Computed values

1. ZnS [P63mc]: r2SCAN frequency of the most intense Raman mode 274 cm⁻¹, percent area of the most intense Raman band 40, Raman scattering efficiency S of the strongest mode 15 ×10⁻⁹ per cm per sr, Raman efficiency summed over all modes 37 ×10⁻⁹ per cm per sr, Tr(ε∞)/3 5.43; vs expt.: ZnS (phase not stated): electronic permittivity = 5
2. wurtzite-stannite Cu2MgSiSe4: r2SCAN frequency of the most intense Raman mode 216 cm⁻¹, percent area of the most intense Raman band 46, Raman scattering efficiency S of the strongest mode 3500 ×10⁻⁹ per cm per sr, Raman efficiency summed over all modes 7500 ×10⁻⁹ per cm per sr, Tr(ε∞)/3 7.04
3. BaMgSiO4 [#173]: r2SCAN frequency of the most intense Raman mode 864 cm⁻¹, percent area of the most intense Raman band 14, Raman scattering efficiency S of the strongest mode 15 ×10⁻⁹ per cm per sr, Raman efficiency summed over all modes 100 ×10⁻⁹ per cm per sr, Tr(ε∞)/3 2.80
4. ZnO [#186]: r2SCAN frequency of the most intense Raman mode 83 cm⁻¹, percent area of the most intense Raman band 36, Raman scattering efficiency S of the strongest mode 7.7 ×10⁻⁹ per cm per sr, Tr(ε∞)/3 4.48; vs expt.: ZnO (wurtzite, P63mc): electronic permittivity = 3.7 (298 K)
5. AgGaP2S6 [#5]: r²SCAN+rVV10 and r²SCAN frequency of the most intense Raman mode 373 cm⁻¹, percent area of the most intense Raman band 28, Raman scattering efficiency S of the strongest mode 1600 ×10⁻⁹ per cm per sr, Raman efficiency summed over all modes 5900 ×10⁻⁹ per cm per sr, Tr(ε∞)/3 6.57
6. Be2GeSiAs4 [I-4]: r2SCAN frequency of the most intense Raman mode 517 cm⁻¹, percent area of the most intense Raman band 24, Raman scattering efficiency S of the strongest mode 3900 ×10⁻⁹ per cm per sr, Raman efficiency summed over all modes 17000 ×10⁻⁹ per cm per sr, Tr(ε∞)/3 10.39
7. Ag2MgGeO4 [#82]: r2SCAN frequency of the most intense Raman mode 403 cm⁻¹, percent area of the most intense Raman band 40, Raman scattering efficiency S of the strongest mode 250 ×10⁻⁹ per cm per sr, Raman efficiency summed over all modes 640 ×10⁻⁹ per cm per sr, Tr(ε∞)/3 4.13
8. MoSBr [#216]: r2SCAN frequency of the most intense Raman mode 446 cm⁻¹, percent area of the most intense Raman band 35, Raman scattering efficiency S of the strongest mode 2400 ×10⁻⁹ per cm per sr, Raman efficiency summed over all modes 7000 ×10⁻⁹ per cm per sr, Tr(ε∞)/3 7.53